Calculated properties

crystal	symmetry	functional	result
Mg₆Ir	Cmcm	r²SCAN	density of states at the Fermi energy including spin-orbit interaction 0.45 per eV per atom; atomisation energy per atom including spin-orbit effects 2.56 eV atom⁻¹
Pd₄CuSb₂	P4/mmm	r²SCAN	density of states at the Fermi energy including spin-orbit interaction 0.46 per eV per atom
Hf2VB6	P6/mmm	r²SCAN	density of states at the Fermi energy including spin-orbit interaction 0.21 per eV per atom; atomisation energy per atom including spin-orbit effects 6.89 eV atom⁻¹
LaBi3	Pm-3m	r2SCAN+rVV10	density of states at the Fermi energy including spin-orbit interaction 0.65 per eV per atom
Hf₄Nb₂Al₃C₃	C2/c	r²SCAN	density of states at the Fermi energy including spin-orbit interaction 0.32 per eV per atom; atomisation energy per atom including spin-orbit effects 6.60 eV atom⁻¹
YIr₂Si₄	Pnma	r²SCAN	density of states at the Fermi energy including spin-orbit interaction 0.18 per eV per atom; atomisation energy per atom including spin-orbit effects 5.88 eV atom⁻¹
Ca₃Au₉Sn₂	Immm	r²SCAN	density of states at the Fermi energy including spin-orbit interaction 0.36 per eV per atom
Rh₃In₂Sn	P3̄m1	r²SCAN	density of states at the Fermi energy including spin-orbit interaction 0.64 per eV per atom
Ca3Sn4	Immm	r²SCAN	density of states at the Fermi energy including spin-orbit interaction 0.38 per eV per atom
Y₄GeSbTe₂	P2/m	r2SCAN+rVV10	density of states at the Fermi energy including spin-orbit interaction 0.25 per eV per atom
Nb6WGa	Pm-3	r²SCAN	density of states at the Fermi energy including spin-orbit interaction 0.67 per eV per atom
Sc6Ir5Pt	Cmmm	r²SCAN	density of states at the Fermi energy including spin-orbit interaction 0.35 per eV per atom; atomisation energy per atom including spin-orbit effects 6.21 eV atom⁻¹